DFT results

When Cl incorporated on the O sublattice in alpha-zinc metaphosphate (Wyckoff position 8f (0.15, 0.26, 0.19)) is calculated with HSE06, the (+1/-1) charge transition level above the VBM is 4.86 eV and the (+1/-1) charge transition level below the CBM is 2.22 eV.
We ran r2SCAN+rVV10 with HSE06 band edges on a Te vacancy in rock-salt lead(II) telluride [Fm-3m, #225] (remark: further charges may be stable) and found that its (+2/0) charge transition level above the VBM is 0.78 eV and its (+2/0) charge transition level below the CBM is 0.37 eV.
We ran HSE06 on N vacancy in Li3BN2 [P21/c] (site 4e at 0.49 0.2 0.13) (remark: further charges may be stable) and found that its (+1/0) charge transition level above the VBM is 3.50 eV, its donor ionization energy (+1/0) is 1.20 eV, its acceptor ionization energy (0/-1) is 4.16 eV and its (0/-1) charge transition level below the CBM is 0.54 eV.
When N incorporated on the Se sublattice in Ag2CdSiTeSe3 [Cm, #8] (Wyckoff position 2a (0.85, 0, 0.7)) is calculated with r2SCAN+rVV10 with HSE06 band edges, the acceptor ionization energy (0/-1) is 0.10 eV and the (0/-1) charge transition level below the CBM is 1.11 eV.